Calculated properties

We ran r2SCAN on a dilute Sn solute in Sc2Ru5GaSi2 in P4/mbm (remark: it replaces Ga) and found that its heat of solution ΔH_sol at the solubility limit is 0.09 eV and its misfit volume ΔV is 6.7 Å³ per solute atom.